First-principles data

tetragonal Br$_{2}$K$_{4}$O (space group I4/mmm), (100) face, 5.1 Å slab by DFT (r2SCAN) → surface electron affinity (EA) 1.1 eV
Ga4SnSb2Te (space group I-4) by HSE06+D3 → computed band gap E$_{g}$ 0.7 eV
ramsdellite titania by DFT-PBEsol → electron effective mass m* 2.42 m_0 [measured: TiO2 (anatase, I41/amd): electron mass = 1 m_e (approximate)]
tetragonal sulfuric anhydride (space group P$\bar{4}$2$_{1}$c), P = 4 GPa by r2SCAN+D3(BJ) → electron effective mass m* 0.73 m_0
tetragonal MgPb$_{4}$Se$_{5}$ (space group I4/m) by r2SCAN+rVV10 → heat of formation -0.8 eV per atom
hexagonal Ga$_{3}$Ge$_{2}$PtSr$_{3}$ (space group P$\bar{6}$2m) by DFT (r2SCAN) → density of states at the Fermi level with spin-orbit coupling 0.35 per eV per atom
Nb$_{3}$Se$_{4}$ (10$\bar{1}$0) contact to NiSi$_{3}$P$_{4}$ (100) by r2SCAN+rVV10 with HSE06 band edges (remark: this method failed a lab check: a barrier's change between two metals on one substrate) → φ$_{Bn}$ 0.61 eV, φ$_{Bp}$ 0.30 eV
rhombohedral O$_{6}$SbScZn$_{2}$ (space group R3), p-type conduction by HSE06+SOC → Seebeck coefficient at 600 K and a carrier concentration of 1e+18 cm⁻³ 825 μV/K, Seebeck coefficient at 600 K and a carrier concentration of 1e+19 cm⁻³ 627 μV/K, Seebeck coefficient at 600 K and a carrier concentration of 1e+20 cm⁻³ 429 μV/K, Seebeck coefficient at 600 K and a carrier concentration of 1e+21 cm⁻³ 232 μV/K
monoclinic MnO$_{8}$Ta$_{2}$Zn$_{2}$ (space group C2/c) by r2SCAN+U → elastic tensor component C$_{11}$ 197 GPa, elastic tensor component C$_{12}$ 113 GPa, elastic tensor component C$_{13}$ 80.7 GPa, elastic tensor component C$_{22}$ 258 GPa, elastic tensor component C$_{23}$ 123 GPa, elastic tensor component C$_{33}$ 246 GPa
Be3Cd3Se2Te4 (space group P3m1) by DFT (r2SCAN) → volume per atom 27 Å³ per atom
BaCo6As2 (space group P4/mmm), +2.4% biaxial strain in the (001) plane by PBEsol+DMFT → long-time d-shell moment in the paramagnet (maximum over sites) 1.192 Bohr magnetons, maximum short-time (τ = 0) d-shell moment 1.700 Bohr magnetons, quasiparticle mass renormalization 2.639
hexagonal LiO$_{2}$Ta (space group P6$_{3}$/mmc), p-type conduction by r2SCAN+SOC → Seebeck coefficient at 600 K and a carrier concentration of 1e+18 cm⁻³ 551 μV/K, Seebeck coefficient at 600 K and a carrier concentration of 1e+19 cm⁻³ 354 μV/K, Seebeck coefficient at 600 K and a carrier concentration of 1e+20 cm⁻³ 171 μV/K, Seebeck coefficient at 600 K and a carrier concentration of 1e+21 cm⁻³ 72 μV/K
orthorhombic Al$_{5}$Cu$_{7}$Ti (space group Imm2) by DFT (r2SCAN) → partial DOS of Ti 3d states at E$_{F}$ per eV and Ti atom 1.47, partial DOS of Cu 3d states at E$_{F}$ per eV and Cu atom 0.090, partial DOS of Al 3p states at E$_{F}$ per eV and Al atom 0.23
Rb4Au2BiP (space group Amm2) by r2SCAN+rVV10 → heat of formation -0.5 eV per atom
orthorhombic CaCu$_{3}$O$_{4}$ (space group Cmmm) by r2SCAN+D3(BJ) (remark: doubtful: it includes the strain energy of another functional's geometry) → heat of formation -1.3 eV per atom
orthorhombic yttrium borohydride monoammoniate (space group Cmc2$_{1}$), p-type conduction by HSE06+SOC → Seebeck coefficient at 600 K and a carrier concentration of 1e+18 cm⁻³ 748 μV/K, Seebeck coefficient at 600 K and a carrier concentration of 1e+19 cm⁻³ 550 μV/K, Seebeck coefficient at 600 K and a carrier concentration of 1e+20 cm⁻³ 353 μV/K, Seebeck coefficient at 600 K and a carrier concentration of 1e+21 cm⁻³ 167 μV/K